Calculated properties

antiperovskite CdNi$_{3}$N
functional: PBEsol, quasi-harmonic to first order, at constant pressure
heat capacity at constant pressure at 300 K by PBEsol: 113.5 J/(mol K)

Dy2NiAs2 (P63/mmc)
functional: PBEsol, quasi-harmonic to first order, at constant pressure, with the electrons' part, if any
heat capacity at constant pressure at 300 K by PBEsol: 121.5 J/(mol K)

Zr$_{2}$B$_{2}$C (R$\bar{3}$m, #166)
functional: PBEsol, quasi-harmonic to first order, at constant pressure, with the electrons' part, if any
heat capacity at constant pressure at 300 K by PBEsol: 87.0 J/(mol K)

HfGeO4 (I41/a)
functional: PBEsol, quasi-harmonic to first order, at constant pressure, with the electrons' part, if any
heat capacity at constant pressure at 300 K by PBEsol: 109.8 J/(mol K)

AlB2-type zirconium diboride (ZrB2)
functional: PBEsol, quasi-harmonic to first order, at constant pressure
heat capacity at constant pressure at 300 K by PBEsol: 48.6 J/(mol K)
experiment: heat capacity 48.064 J/(mol K) (298 K)

rocksalt ytterbium monosulfide (YbS)
functional: PBEsol, quasi-harmonic to first order, at constant pressure, with the electrons' part, if any
heat capacity at constant pressure at 300 K by PBEsol: 48.4 J/(mol K)

half-Heusler FeTaSb
functional: PBEsol, quasi-harmonic to first order, at constant pressure
heat capacity at constant pressure at 300 K by PBEsol: 69.6 J/(mol K)

BiRhDy (Pnma, #62)
functional: PBEsol, quasi-harmonic to first order, at constant pressure, with the electrons' part, if any
heat capacity at constant pressure at 300 K by PBEsol: 75.9 J/(mol K)